{"formula": "La₂Mg₄PdAu", "sg": "Amm2", "xc": "r2SCAN", "electric field gradient V_zz at Pd [×10²¹ V/m²]": 13.9, "(V_xx − V_yy)/V_zz at the Pd site": 0.41, "modulus of the palladium nuclear quadrupole coupling e²Qq/h [MHz]": 222, "max. NQR freq. (Pd) [MHz]": 64.7}
{"formula": "Li₄Sr₃Ge₂N₆", "sg": "C2/m", "xc": "r2SCAN", "mean polar LO phonon energy [meV]": 48}
{"formula": "tetragonal zirconia-type HfO₂(101) with a V(110) overlayer", "xc": "r²SCAN+rVV10 with HSE06 band edges", "Schottky barrier to the conduction band [eV]": 1.99}
{"formula": "Ti₅Se₄", "sg": "I4/m", "case": "inner-shell 3d electrons of Se atoms, reference: 2H-NbSe2, in space group 194", "xc": "r2SCAN", "E_B referred to the Fermi level [eV]": 54.72, "core-level shift [eV]": 1.62, "core-level binding energy shift due to initial-state effects [eV]": 1.36, "BE shift due to core-hole screening [eV]": 0.26}
{"formula": "KTl₃Mo₂O₈", "sg": "P-3m1", "xc": "r2SCAN", "molybdenum 4d occupation number per atom": 3.5, "centre of gravity of the occupied Mo 4d states with respect to the top of the valence band [eV]": -3.99, "oxygen 2p occupation number per atom": 4.8, "centre of gravity of the occupied O 2p states with respect to the top of the valence band [eV]": -2.26}
{"formula": "Ti₄WN₅", "sg": "I4/mmm", "xc": "MACE-MPA-0 (machine-learned potential)", "remark": "without LO-TO splitting", "highest phonon wavenumber at q = 0 (without LO–TO splitting) [cm-1]": 524}
{"formula": "Sr₂CuAl", "sg": "Amm2", "xc": "r2SCAN", "remark": "metallic, and in good metals electrons carry most of the heat", "Pugh's ratio B/G": 2.30, "compressional wave velocity [km s⁻¹]": 3.64, "transverse wave speed c_T [km s⁻¹]": 1.91, "average speed of sound [km s⁻¹]": 2.14, "Debye temperature T_D [K]": 203, "κ_min [W/mK]": 0.42}
{"formula": "Sr₃GaAlSn₂", "sg": "Imm2", "xc": "r2SCAN", "second-order elastic constant C11 [GPa]": 97.3, "second-order elastic constant C12 [GPa]": 16.1, "second-order elastic constant C13 [GPa]": 20.9, "second-order elastic constant C22 [GPa]": 69.0, "second-order elastic constant C23 [GPa]": 18.2, "second-order elastic constant C33 [GPa]": 83.9}
{"formula": "Ti₂MnPt₃", "sg": "P4/mmm", "xc": "r2SCAN", "first-neighbor distance r(Mn–Pt) [angstrom]": 2.74, "first-neighbor distance r(Ti–Pt) [angstrom]": 2.75}
{"formula": "(0001) CuRhTe₂ surface", "sg": "P-3m1", "xc": "r2SCAN", "γ_surf [J m⁻²]": 0.4}
{"formula": "Sc₂InS", "sg": "R-3m", "case": "substitutional Br on the S site, 1 in 7", "xc": "r2SCAN", "cell length a [angstrom]": 3.585, "c [angstrom]": 22.75, "average nearest-neighbor distance at the 6-coordinate dopant site [angstrom]": 2.714, "volumetric strain based on volume per atom [%]": 1.056}
{"formula": "MgZnSe2", "sg": "Pmc21", "case": "holes", "xc": "r²SCAN + SOC", "S (600 K, doping 1e+18 cm⁻³) [μV K⁻¹]": 649, "S (600 K, doping 1e+19 cm⁻³) [μV K⁻¹]": 451, "S (600 K, doping 1e+20 cm⁻³) [μV K⁻¹]": 258, "S (600 K, doping 1e+21 cm⁻³) [μV K⁻¹]": 100}
{"formula": "NiCo₅Se₈", "sg": "F-43m", "xc": "r2SCAN", "mean atomic volume [Å^3/atom]": 17}
{"formula": "Na₁₆W₇TeO₃₂", "sg": "P-43m", "xc": "HSE06", "calculated E_g^SOC [eV]": 5.30}
{"formula": "ThSiO₄ (thorium silicate)", "sg": "I4₁/amd", "case": "at 600 K", "xc": "r2SCAN", "lattice thermal conductivity along the a axis within a single 100 nm grain [W/mK]": 4.8, "single-grain lattice thermal conductivity κ_l (b axis, 100 nm grain) [W/mK]": 4.8, "lattice thermal conductivity along the c axis within a single 100 nm grain [W/mK]": 5.7}
{"formula": "HgZnSe₂", "sg": "P-4m2", "case": "electrons as charge carriers", "xc": "HSE06 + SOC", "S (600 K, doping 1e+18 cm⁻³) [μV K⁻¹]": -264, "S (600 K, doping 1e+19 cm⁻³) [μV K⁻¹]": -106}
{"formula": "GeSiS₄", "sg": "I-4", "xc": "r2SCAN", "second-order elastic constant C11 [GPa]": 51.9, "second-order elastic constant C12 [GPa]": -1.5, "second-order elastic constant C13 [GPa]": 26.7, "second-order elastic constant C33 [GPa]": 49.5, "second-order elastic constant C44 [GPa]": 31.9, "second-order elastic constant C66 [GPa]": 14.8}
{"formula": "Y₂CuTiS₅", "sg": "Cmc2₁", "xc": "r²SCAN shifted to the HSE06 gap", "RI at 589 nm (along a)": 3.46, "n_b(589 nm)": 3.55, "c-axis refractive index at 589 nm": 3.39}
{"formula": "Ni₃(PO₄)(P₂O₇)", "sg": "P2₁/c", "xc": "r²SCAN+U", "energy separation to the next valence band of the same spin [eV]": 0.00}
{"formula": "LiNbO3-type magnesium metastannate", "measured": "MgSnO3 (phase not stated): thermal conductivity 0.0808 W/(cm K) (321.7 K, bulk density 5.18 g/cm3, water absorption 0.26%)", "xc": "Slack's formula on r²SCAN's elastic constants", "κ_L (Slack, 300 K) [W/mK]": 18.8}
{"formula": "Hf₂As₃S", "sg": "P4mm", "xc": "HSE06", "electronic DOS in a window of about ±0.2 eV centered on the Fermi energy [states/eV per atom]": 0.171}
{"formula": "Y₂Cu₆Al", "sg": "P-3m1", "xc": "r2SCAN", "second-order elastic constant C11 [GPa]": 150, "second-order elastic constant C12 [GPa]": 64.8, "second-order elastic constant C13 [GPa]": 91.6, "second-order elastic constant C33 [GPa]": 149, "second-order elastic constant C44 [GPa]": 38.7, "second-order elastic constant C14 [GPa]": 19.5}
{"formula": "Al₂O₃ (alumina)", "sg": "R3m", "xc": "r2SCAN", "mean Bader charge on aluminum atoms [e]": 2.58, "mean Bader charge on oxygen atoms [e]": -1.72}
{"formula": "Sr2SiGeH12", "sg": "R-3m", "case": "+2.4% biaxial strain in the (0001) plane, other dimensions held", "xc": "SOGGA", "conduction-band effective mass [m₀]": 0.30}
{"formula": "NbIr₂Co", "sg": "Ama2", "case": "on the lattice of WIr2Co", "xc": "r2SCAN", "θ_D from the mean sound velocity [K]": 462.6}
{"formula": "Cs₄KH₅", "case": "(11-20) thin film, about 9 Å thick (on the ordered crystal's own axes), with Tl for the outermost Cs", "xc": "PBEsol", "thickness between the outermost atoms [angstrom]": 6.474, "distance from a substituted site to the nearest host atom in the film [angstrom]": 1.978}
{"formula": "Bi₃ScO₆", "sg": "R-3", "case": "substitutional Pb on the Bi site", "xc": "r²SCAN with HSE06 band edges", "E(+/-) - E_VBM [eV]": 1.00, "E_CBM - E(+/-) [eV]": 2.46}
{"formula": "Cu₂FeSiS₄", "sg": "I-42m", "xc": "r2SCAN", "second-order elastic constant C11 [GPa]": 116, "second-order elastic constant C12 [GPa]": 78.9, "second-order elastic constant C13 [GPa]": 69.6, "second-order elastic constant C33 [GPa]": 114, "second-order elastic constant C44 [GPa]": 47.2, "second-order elastic constant C66 [GPa]": 53.0}
{"formula": "Zn₄BeS₅", "sg": "I-4m2", "case": "electrons as charge carriers", "xc": "r²SCAN + SOC", "maximum power factor per unit relaxation time (PF/τ) at room temperature [×10¹⁰ W/(m K² s)]": 2.5, "maximum power factor per unit relaxation time (PF/τ) at 600 K [×10¹⁰ W/(m K² s)]": 9.6, "maximum power factor per unit relaxation time (PF/τ) at 900 K [×10¹⁰ W/(m K² s)]": 21}
{"formula": "CoPa₂ZrS₅", "sg": "Cmc2₁", "xc": "r2SCAN", "density of states at the Fermi level with spin-orbit coupling [per eV per atom]": 0.47}
{"formula": "YCo₆Ga₆", "sg": "Immm", "xc": "r²SCAN+DMFT at 600 K with a fixed double counting", "magnetic-ion contribution to the states at the poorer edge of the DMFT gap (0 if there is no gap or a wide band sets it) [%]": 0.00, "DMFT average long-lived local moment per Co atom [Bohr magnetons]": 0.47}
{"formula": "AlB2-type YB2", "sg": "P6/mmm", "case": "Sb substituting for Y, 1 in 18", "xc": "HSE06", "ΔE_sub [eV]": 3.4}